Compound  Space group  Theory  Result
K$_{2}$ZnMnF$_{6}$  No. 225  r²SCAN+U  cell volume V 558.8 Å³; number of formula units Z 4; volume per atom 13.97 Å³
ZrAgNi4  F-43m  DFT-PBEsol  cell volume V 306.8 Å³; number of atoms in the cell 24
Li$_{2}$CuSn$_{2}$  No. 141  r²SCAN+rVV10  volume of the conventional unit cell (Z = 4) 371.0 Å³
Ti$_{3}$GaC  No. 221  DFT (LDA)  volume of the unit cell 68.22 Å³; number of atoms in the cell 5; volume per atom 13.64 Å³
CdSn$_{3}$Zn$_{2}$O$_{6}$  No. 99  PBE+D3(BJ)  volume of the unit cell (12 atoms) 187.1 Å³
NbP  I41md  PET-OMat-S (machine-learned potential)  cell volume V 129.3 Å³; number of atoms in the cell 8
tetragonal GeO$_{2}$  -  DFT-PBEsol  unit-cell volume 58.71 Å³; number of atoms in the cell 6
FeCoMn$_{2}$B$_{4}$  No. 6  DFT (LDA)  conventional cell volume 61.05 Å³; number of formula units Z 1; volume per atom 7.631 Å³
TiNbO$_{4}$  No. 119  DFT-r2SCAN  volume of the conventional unit cell 148.9 Å³; number of atoms in the cell 12
Fe$_{3}$Co$_{2}$PtNi$_{2}$  No. 69  PET-OMat-S (machine-learned potential)  volume of the conventional unit cell 380.2 Å³; number of atoms in the cell 32
Ca3FeSnO6  R-3c, rhombohedral  r²SCAN+U  conventional cell volume (hexagonal axes, Z = 6) 846.1 Å³
ZnAlAsSe  No. 160  PET-OMAD-S (machine-learned potential)  conventional cell volume (hexagonal axes, Z = 3) 271.3 Å³
rhombohedral Bi  No. 166  PET-OMat-S (machine-learned potential)  volume of the conventional unit cell (hexagonal axes) 220.1 Å³; number of atoms in the cell 6
CoNiAs  No. 189  TM  unit-cell volume (Z = 3) 105.0 Å³
Ag$_{2}$BeSiTe$_{4}$  No. 82  DFT-r2SCAN  unit cell volume (Z = 2) 449.4 Å³; volume per atom 28.09 Å³
LiLaMg$_{2}$  No. 63  DFT-r2SCAN  cell volume V (16 atoms) 414.4 Å³